First-principles data

| Formula | Symmetry | Method | off-diagonal share of the phonon thermal conductivity at room temperature in an r2SCAN+U BTE calculation [%] | Mean fractional phonon linewidth ⟨Γ/ω⟩ at room temperature from r²SCAN+U [%] |
|---|---|---|---|---|
| SrCoF5 | P21/c | Boltzmann equation in r²SCAN+U | 50.44 | 5.4 |